With r2SCAN+U, we obtain for Ca2FeAsO6 (P4mm) a principal component of the electric field gradient at the calcium site of 1.40 ×10²¹ V/m², a η_Q(Ca) of 0.64, an unsigned quadrupole coupling constant (QCC) of Ca of 1.38 MHz, a highest zero-field quadrupole resonance frequency of the Ca nuclei of 0.283 MHz, a principal component of the electric field gradient at the iron site of -2.22 ×10²¹ V/m² and a η_Q(Fe) of 0.00.
With r2SCAN, we obtain for Hf3B3C (Cmcm) an electronic density of states N(E_F) with SO coupling of 0.25 per eV per atom and an E_coh (SOC) of 7.31 eV atom⁻¹.
With r2SCAN, we obtain for Sc4Sb3Se (Pmm2) a shortest Sc–Se distance of 2.87 angstrom and a shortest Sc–Sb distance of 2.90 angstrom.
With r2SCAN, we obtain for W2LaB6 (Immm) a B 2p orbital occupancy per atom of 2.5 and an E_F-referenced center of mass of the occupied B 2p partial DOS of -5.04 eV.
With r2SCAN, we obtain for La2Pd3CuGa4 (P-4m2) an ε_1 at 633 nm of -11 and an imaginary relative permittivity (2nk) at 633 nm of 14.
With PET-OMAD-S (machine-learned potential), we obtain for Cd2SSe (Pmmn) a formation energy of -0.50 eV atom⁻¹.
With r2SCAN, we obtain for La3Mg5Ag2 (P4/mbm) a La-5d N(E_F) per eV per La atom of 1.34, a La-4f N(E_F) per eV per La atom of 0.095 and an Ag-4d N(E_F) per eV per Ag atom of 0.035.
With r2SCAN+rVV10, we obtain for F-43m CdTe(100) on Cmcm La3TaO7(001), fit 2 a work of separation per unit area of 0.706 J m⁻², a shortest interfacial contact distance of 2.22 angstrom and an interfacial dipole shift of 2.00 eV.
Calculations on Au5In (R32) with r2SCAN yield an ε_1 at 633 nm of -18 and an imaginary relative permittivity (2nk) at 633 nm of 7.3.
With r2SCAN, we obtain for NbO2 (P21/c) an average electron effective mass of 1.70 m0. Measurements on NbO2 (I41/a) find an electron mass of 13 m_e.
With HSE06, we obtain for CaAg2Rb3F9 (P-3m1) a max. abs. magnetic moment per Ag atom (within atomic spheres) of 0.63 Bohr magnetons and a max. abs. magnetic moment per F atom (within atomic spheres) of 0.10 Bohr magnetons.
Calculations on ScNaCs2P2 (Ibam) (600 K) with r2SCAN+rVV10 yield a κ_L of 0.88 W/m-K, a lattice thermal conductivity κ_l in the absence of isotopic disorder of 0.88 W/m-K, a polycrystalline lattice thermal conductivity (100 nm grain size) of 0.78 W/m-K, a thermal diffusivity due to phonons of 0.66 mm²/s, a volumetric heat capacity at constant volume of 1.33 MJ/(m³ K) and a heat-capacity-weighted anharmonic linewidth-to-frequency ratio in percent of 4.6.
Calculations on Zn2HgSe3(101) surface (Cc) (terminated by Se over HgZn2Se, from the bulk band edges) with HSE06 yield a valence band maximum below the vacuum level of 6.00 eV.
With r2SCAN, we obtain for a neutral missing Ni atom (VNi) in NiCr2B2 (Immm) (nickel-rich environment) an unrelaxed E_form of 2.22 eV and a change in net magnetic moment of 0.0 Bohr magnetons.
With r2SCAN + spin-orbit coupling, we obtain for holes in AlScSe3 (Ama2) a 900 K Seebeck coefficient when doped to 1e+18 carriers per cubic centimeter of 616 μV/K, a 900 K Seebeck coefficient when doped to 1e+19 carriers per cubic centimeter of 418 μV/K, a 900 K Seebeck coefficient when doped to 1e+20 carriers per cubic centimeter of 226 μV/K and a 900 K Seebeck coefficient when doped to 1e+21 carriers per cubic centimeter of 90 μV/K.
Calculations on AgCuSr2 (Amm2) with r2SCAN yield a colour parameter L* of 83, an a* coordinate in CIELAB color space of 0.00, a yellowness (b*) of 8 and a chroma (C*_ab) of 8.